Calculations on Pd2SeSCl2 (Cm) with r2SCAN+rVV10 yield a total magnetic moment per atom of 0.00 μB per atom.